* Pb3HgSe4 (P4/mmm): MS-B86bl cell volume 225.9 Å³, number of atoms in the cell 8, volume per atom 28.24 Å³
* In4GaAl2As7 (R3m): PBE cell volume (hexagonal axes, 42 atoms) 1133 Å³, volume per atom 26.98 Å³